DFT results

compound, symmetry, theory, net magnetic moment μ [μB/atom]
La3CTe, No. 62, r2SCAN+rVV10, 0.2